Simulation summary

According to DFT (r2SCAN), As1 K1 Rb1 (space group #166) has an E_f of -0.47 eV/atom. According to EAM (force field), Co2 Pd1 Pt1 (space group #99) has a frequency of the lowest Γ-point optical mode (negative values denote imaginary frequencies) of 98.49 1/cm. At the DFT (r2SCAN) level, antiperovskite Ca3PbN shows a V/N of 23.6 Å^3/atom. At the DFT (r2SCAN) level, Ni2GeP (space group Pnma) shows a density of states at the Fermi level of 0.30 per eV per atom.